When monoclinic ScOsO4 (P21/c, monoclinic) is calculated with DFT-r2SCAN, the unit cell volume is 269.3 Å³, the number of formula units Z is 4 and the volume per atom is 11.22 Å³. We ran DFT-r2SCAN on cubic Cu4AuSn (F-43m, cubic) and found that its unit-cell volume (Z = 4) is 339.6 Å³ and its volume per atom is 14.15 Å³. When Ca2ScRuO6 (Fm-3m) is calculated with DFT-HSE06 (remark: not the ground state), the volume of the conventional unit cell is 487.6 Å³, the number of formula units Z is 4 and the volume per atom is 12.19 Å³. We ran rigid-ion Morse (force field) on rhombohedral Li2MgSi2O6 (R-3, rhombohedral) and found that its cell volume (hexagonal axes, 33 atoms) is 312.6 Å³ and its volume per atom is 9.474 Å³.